CaPbHf2O6 (space group Imm2) by PBEsol -> theoretical smallest direct gap 3.435 eV